First-principles data

Task: estimate the r2SCAN meta-GGA result for MnReO4 (P-1).
Answer: volume of the unit cell 128.4 Å³ and number of formula units Z 2